Simulation summary

crystal, space group, method, result
Sr₂CoCmO₆, "P1̄, #2", r²SCAN+U, cell volume V (10 atoms) 135.0 Å³
Ba₈PbP₄, "I4̄, #82", DFT (r2SCAN), volume of the conventional unit cell 999.7 Å³; number of formula units Z 2; volume per atom 38.45 Å³
CoNi3, P63/mmc, SevenNet-l3i5 (machine-learned potential), unit cell volume 86.86 Å³; number of formula units Z 2; volume per atom 10.86 Å³
Y2HfN3, P-3m1, DFT (r2SCAN), cell volume V (Z = 1) 80.52 Å³
Ag₂CuRu, "P3m1, #156", PET-OMat-S (machine-learned potential), unit cell volume (Z = 1) 60.97 Å³; volume per atom 15.24 Å³
BaCo2As2, I4/mmm, DFT (r2SCAN), volume of the unit cell (Z = 2) 192.6 Å³
TaN, "P6₃/mmc, #194", DFT-PBEsol, unit cell volume 41.75 Å³; number of formula units Z 2; volume per atom 10.44 Å³
BeAg₂SnTe₄, "Fmm2, #42", DFT-PBEsol, unit-cell volume 936.4 Å³; number of atoms in the cell 32; volume per atom 29.26 Å³
Pd₂AuHg, "Fm3̄m, #225", DFT (r2SCAN), cell volume V (Z = 4) 269.8 Å³
Na6CdSn2, C2/m, DFT-PBEsol, cell volume V (18 atoms) 511.5 Å³
MoSe₃, "Imma, #74", hybrid DFT (HSE06), volume of the conventional unit cell (Z = 4) 358.3 Å³
ordered PbZr₀.₅Ti₀.₅O₃, "P4mm, #99", r²SCAN+rVV10, unit-cell volume (10 atoms) 135.7 Å³
TaMoV₂GeSi, "Pm, #6", DFT-PBEsol, volume of the conventional unit cell 170.4 Å³; number of formula units Z 2
MgZn₄O₅, "I4̄m2, #119", MACE-MPA-0 (machine-learned potential), unit cell volume 247.6 Å³; number of formula units Z 2
Mo₃NbC₃Si, "Immm, #71", DFT (r2SCAN), conventional cell volume 191.2 Å³; number of atoms in the cell 16
SrCa2AlO, P4/mmm, DFT (r2SCAN), unit cell volume (5 atoms) 121.0 Å³; volume per atom 24.19 Å³
Y₃IrIn₅, "P6̄2m, #189", DFT (r2SCAN), unit cell volume (Z = 1) 216.3 Å³
Al2B2P3As, P3m1, DFT (r2SCAN), unit cell volume 131.8 Å³; number of atoms in the cell 8; volume per atom 16.47 Å³
Ge₂SnCl₈, "C2/m, #12", vdW-DF-cx, cell volume 573.0 Å³; number of formula units Z 2
NaNbBr₃Cl₅, "P1, #1", r²SCAN+rVV10, volume of the conventional unit cell (10 atoms) 281.4 Å³
ZrMoPI, "Pmm2, #25", PBE+D3(BJ), unit-cell volume 81.92 Å³; number of atoms in the cell 4; volume per atom 20.48 Å³
Ag₂CdSnSe₂Te₂, "Fmm2, #42", PBE0, conventional cell volume 991.6 Å³; number of formula units Z 4
La₂NiRuB₂N₂, "P4̄m2, #115", DFT (r2SCAN), unit-cell volume 107.7 Å³; number of atoms in the cell 8
SrAu₂Zn₂, "P4/nmm, #129", DFT-PBEsol, unit-cell volume (Z = 2) 207.5 Å³